[MACE-MPA-0+D3(BJ) (machine-learned potential)] InGaSe2 (space group R3m): conventional cell volume (hexagonal axes) = 325.1 Å³, number of formula units Z = 3
[DFT-r2SCAN] orthorhombic Ti4GeC2S (space group Amm2, no. 38): unit-cell volume (16 atoms) = 206.9 Å³, volume per atom = 12.93 Å³
[MACE-MPA-0 (machine-learned potential)] monoclinic Mg5ZnO6 (space group C2/m, no. 12): unit cell volume (24 atoms) = 233.4 Å³
[DFT-r2SCAN] cubic Sm5Ag8In3 (space group Pm-3m, no. 221): unit-cell volume = 362.9 Å³, number of formula units Z = 1
[DFT-r2SCAN] γ′-TaCo3: conventional cell volume (4 atoms) = 47.00 Å³
[SevenNet-0 (machine-learned potential)] rhombohedral RhPt3Pd3 (space group R-3, no. 148): unit-cell volume (hexagonal axes) = 646.2 Å³, number of formula units Z = 6
[DFT-r2SCAN] orthorhombic Ti2SiGe3 (space group C222, no. 21): volume of the conventional unit cell = 368.7 Å³, number of formula units Z = 4
[MACE-MPA-0 (machine-learned potential)] CrRh4 (space group I4/mmm): unit cell volume (Z = 2) = 138.3 Å³
[DFT-r2SCAN] triclinic Tc4Al11 (space group P-1, no. 2): volume of the unit cell (15 atoms) = 217.1 Å³
[MACE-MPA-0 (machine-learned potential)] Pu2Ni2Sn (space group P4/mbm) (remark: not the ground state): unit cell volume = 201.0 Å³, number of atoms in the cell = 10
[DFT-r2SCAN] rhombohedral In3Ga4P3As4 (space group R3m, no. 160): volume of the unit cell (hexagonal axes) = 1011 Å³, number of formula units Z = 3
[DFT-r2SCAN] orthorhombic MnRu3Co2 (space group Amm2, no. 38) (remark: doubtful: a missing or small moment may come from starting with too little spin, or none): conventional cell volume = 143.5 Å³, number of atoms in the cell = 12
[PET-MAD-S 1.6 (machine-learned potential)] CdAl (space group R-3m): cell volume V (hexagonal axes, Z = 3) = 113.6 Å³, volume per atom = 18.93 Å³
[DFT-r2SCAN] monoclinic LiBi3O8 (space group P2, no. 3): unit-cell volume = 154.0 Å³, number of formula units Z = 1, volume per atom = 12.83 Å³
[Stillinger-Weber (force field)] rhombohedral cadmium monosulfide (space group R3m, no. 160): cell volume (hexagonal axes, Z = 9) = 446.9 Å³
[DFT-HSE06] orthorhombic ScVBO4 (space group Pnma, no. 62): conventional cell volume (28 atoms) = 276.1 Å³